Calculated properties

formula & space group & system & theory & remark & result \\
\hline
Ba2Zn3Sb2O2 & I4/mmm & - & r2SCAN meta-GGA & - & color coordinate L* 66; colour parameter a* 0.00; b* -6; chroma in the CIE L*a*b* colour space 6 \\
perovskite BiInO3 & Pna2_1 & Cl substitutional on O, site 4a at 0.17 0.16 0.23 & r2SCAN with HSE06 band edges & - & number of unpaired electrons per defect of charge +1 0.00; number of unpaired electrons per defect of charge 0 1; number of unpaired electrons per defect of charge -1 0.00 \\
Ca2TaVO6 & P-1 & - & r2SCAN+U & - & m_h at 3° to the (001) plane normal 6.0 m_e; hole mass 3° off [110] 7.2 m_e; m_h* along [1−10] 15 m_e \\
Ba2RhAu & Amm2 & - & r2SCAN meta-GGA & - & elastic tensor component C11 42.6 GPa; elastic tensor component C12 17.9 GPa; elastic tensor component C13 25.5 GPa; elastic tensor component C22 53.2 GPa; elastic tensor component C23 26.4 GPa; elastic tensor component C33 44.2 GPa \\
SrIr4In6(001) surface & I-42m & 5.0 Å film & r2SCAN meta-GGA & - & mean density of states in a window of roughly ±0.2 eV centred on E_F 0.889 states/eV per atom \\
Li3LaSe3 & R-3 & - & r2SCAN meta-GGA & - & electron band mass 1.40 m_e \\
TcRh & Pmma & - & r2SCAN meta-GGA & - & enthalpy of formation -0.20 eV atom⁻¹ \\
Mn2FeZn & P4/mmm & - & r2SCAN meta-GGA & doubtful: it relaxed to a cell whose proportions differ from the given one's by over 8% & elastic stiffness c12 81.10 GPa; elastic stiffness c13 95.51 GPa; elastic stiffness c33 180.4 GPa; elastic stiffness c44 104.3 GPa; largest atomic spin magnetic moment 3.708 μ_B; VRH Poisson's ratio 0.242 \\
Ga7AlSb8 & F-43m & Sb on Ga's site, site 4a at 0 0 0, in the growth that favours it most & r2SCAN+rVV10 with HSE06 band edges & further charges may be stable & defect formation energy ΔH_D,q (q = +2, E_F = E_V) 0.77 eV; defect formation energy ΔH_D,q (q = +1, E_F = E_V) 1.06 eV; defect formation energy ΔH_D,q (q = 0, E_F = E_V) 1.72 eV \\
La2NiRhO6 & P2_1/c & - & HSE06 hybrid DFT & - & calculated energy band gap 1.64 eV \\
NbRu2Al & P4/mmm & - & PBEsol+DMFT & - & long-time d-shell moment in the paramagnet (maximum over sites) 0.040 μ_B; maximum instantaneous local moment of a d shell 1.675 μ_B; quasiparticle mass enhancement factor m*/m_b 1.090 \\
BaNi5P2 & Immm & - & r2SCAN meta-GGA & - & electric field gradient V_zz at Ba -12.3 ×10²¹ V/m²; Ba quadrupolar asymmetry parameter η_Q 0.45; Ba quadrupolar coupling constant C_Q (absolute value) 70.4 MHz; highest-frequency Ba NQR line 36.4 MHz; electric field gradient V_zz at P -1.95 ×10²¹ V/m²; P quadrupolar asymmetry parameter η_Q 0.49 \\
PtAlO2 & R-3m & - & r2SCAN meta-GGA & - & unscreened intraband plasma energy 4.85 eV; lowest bare plasma energy over all polarisations 0.49 eV; lowest plasmon energy 5.35 eV; plasmonic quality factor −ε_1/ε_2 at 633 nm 0.06; opaque-surface solar absorptance α_sol 53 %; luminous transmittance T_lum for a 10 nm thin film 66 % \\
C8H12O8Si & P-42_1c & - & r2SCAN+rVV10 shifted to the HSE06 gap & - & n_∞ 1.54; high-frequency dielectric constant 2.37; index of refraction at 589 nm 1.55; long-wavelength refractive-index anisotropy 0.097; Δn(589 nm) 0.102; constringence 67 \\
TaTe2Cl6 & P-1 & - & r2SCAN+rVV10 & - & electron band mass 1.30 m_e \\
ScCu2Ga3 & Immm & - & r2SCAN meta-GGA & - & plasma frequency ω_p 3.98 eV; √⟨v_F²⟩ 5.33 ×10⁵ m/s; ρ_0λ product 18.7 ×10⁻¹⁶ Ω m²; smallest intraband plasma frequency 3.12 eV; maximum Drude plasma frequency 4.70 eV; ρλ along the most favorable axis 14.3 ×10⁻¹⁶ Ω m² \\